formula  symmetry  case  functional  result
Si₃Ge (210) (P4̄m2) [diamond structure (310)]/Pb₂ZrTiO₆ (100) (I4mm) [perovskite (110)]  -  -  r2SCAN+rVV10 with HSE06 band edges  valence offset (film less substrate) 3.16 eV
Pd3Ge  I4/mcm  -  r2SCAN+DMFT at 600 K with a fixed double counting  magnetic ions' share of the states at the poorer edge of the gap by DMFT, taken as 0 if there is no gap or a wide band sets it 0.00 %
AcScUO6  P-31c  -  r2SCAN  mean Bader charge (Sc) 2.09 e; mean Bader charge (Ac) 2.40 e; mean Bader charge (U) 2.96 e; mean Bader charge (O) -1.24 e
Be₃(PO₄)₂·2H₂O  #15  -  r2SCAN  hole mass (along b) 5.2 m_e; hole mass (at 16° from the normal to the ab plane) 12 m_e; hole mass (at 16° from a) 24 m_e
MgZrN2  I41/amd  Zr vacancy, in the growth that favours it most  r2SCAN with HSE06 band edges  formation energy with Fermi level at valence band top (charge +2) 5.23 eV; formation energy with Fermi level at valence band top (charge -4) 10.37 eV
Sr₂RhAg  #11  -  r2SCAN  width of hyperbolic range 0.00 eV; mean interband ε2 from 800 to 2500 nm 27
Nb₂Ir₃Pt₃  #69  -  PBEsol  volume 15 Å³ per atom
BaAgScF6  P-31c  electrons  r2SCAN+SOC  highest power factor over relaxation time (300 K) 3.3 ×10¹⁰ W/(m K² s); highest power factor over relaxation time (600 K) 9.1 ×10¹⁰ W/(m K² s); highest power factor over relaxation time (900 K) 16 ×10¹⁰ W/(m K² s)
Ti₂InN  #166  aluminum on the indium site, 1 of 7 replaced  HSEsol  density of states within about 0.4 eV of the Fermi level 0.347 states/eV per atom
LaLuV₂O₆  #31  temperature: 300  Boltzmann equation in PET-OMat, on a structure that the potential relaxed and DFT didn't  mean width of the phonons, as a share of their frequency, at 300 K by the Boltzmann equation in a learned potential 2.84 %; share of the lattice thermal conductivity that is tunnelling between modes at 300 K by the Boltzmann equation in a learned potential 12.25 %; share of the heat-carrying phonons' scattering that is by four-phonon collisions at 300 K by the Boltzmann equation in a learned potential 5.1 %; free path beyond which half of the heat is carried at 300 K by the Boltzmann equation in a learned potential 50.9 nm
Eu3B2S6  C2/c  -  r2SCAN  effective density of valence states at 300 K 2.5e+21 per cm³; distance to the next valence band of its spin 0.00 eV; distance to the valence top of the other spin 2.02 eV
NaPbRhH₆  #216  -  r2SCAN  mean electron effective mass 0.47 electron masses